compound & symmetry & theory & result & experiment \\
\hline
Al$_2$N$_3$Sc & I$\bar{4}$m2 & PBE & volume per atom 11.9 A^3/atom & - \\
Cu$_2$RbS$_4$Ta & Ama2 & r²SCAN with independent particles and HSE06's gap & ε$_∞$ (IPA) 5.13; Abbe number 11.7; variation of the optical absorption onset with polarisation 0.16 eV; maximum theoretical power conversion efficiency (PCE) of a solar absorber layer 500 nm thick 2.2 %; α at λ = 589 nm 0.00 per μm & - \\
SbScTe & P4/nmm & PBEsol, Reuss's bound at 300 K & PBEsol Reuss bulk modulus K$_R$ at room temperature 68 GPa & - \\
Cl$_3$CrRb & P2$_1$/c & r²SCAN+rVV10 & calculated density 3.16 g/cc; cohesion energy 3.54 eV per atom & - \\
Ru$_3$Ta$_2$Ti & P4/mmm & PBEsol & volume per atom 15.0 A^3/atom & - \\
defect chalcopyrite Ga$_2$S$_4$Zn & - & r²SCAN & calculated density 3.77 g/cc; energy above the convex hull of competing phases -30 meV per atom & density 3.8 g/cm³ (defect chalcopyrite, structure assignment uncertain) \\
ordered In$_{0.5}$Ga$_{0.5}$N & R3m & PBEsol & frequency of the lowest Γ-point optical mode (negative values denote imaginary frequencies) 102.7 cm^-1; isotropic average of the lattice thermal conductivity tensor at room temperature 71.12 W m⁻¹ K⁻¹; 300 K lattice thermal conductivity (LTC) transverse to the c axis 75.37 W m⁻¹ K⁻¹; phonon thermal conductivity along the c-axis at room temperature 62.62 W m⁻¹ K⁻¹; average κ$_L$ at room temperature (isotopically pure) 74.50 W m⁻¹ K⁻¹ & - \\
K2SrOsO6 & P21/c & PBE & calculated density 4.67 g/cc; energy above the convex hull of competing phases -20 meV per atom; cohesion energy 4.75 eV per atom & - \\
OTi$_3$ & P6$_3$22 & PET-MAD, harmonic (on a structure that the potential relaxed and DFT didn't) & MLIP-predicted lowest ω$_{opt}$(Γ) (< 0 if imaginary) 120 cm^-1; highest Γ-point phonon frequency without LO-TO splitting (machine-learning potential) 510 cm^-1; minimum phonon frequency over cell-doubling q-points with a machine-learned interatomic potential (negative values denote imaginary frequencies) 81 cm^-1; largest imaginary phonon frequency from a machine-learning potential (given as negative, 0 if none) 0 cm^-1; maximum phonon frequency (machine-learning potential) 511 cm^-1; ⟨ω$_{ph}$⟩ (ML potential) 280 cm^-1 & - \\
Ga$_2$InN$_7$Sc$_2$Y$_2$ & Imm2 & r²SCAN & hole effective mass (harmonic mean over directions) 0.467 m₀ & - \\
KBaSCl & R3m & vdW-DF-cx & volume per atom 32.4 A^3/atom & - \\
AlB2-type B$_2$Ti & - & r²SCAN & ρλ product along [001] 26.66 10⁻¹⁶ Ω m² & - \\